Calculated properties

1. La4Eu3Rh4Te5 in R-3m, no. 166: PBE magnetization 0.17 T, abs((N_↑ − N_↓)/(N_↑ + N_↓)) at E_F 26 %
2. HfVAl in Cm, no. 8: r2SCAN magnetization 0.09 T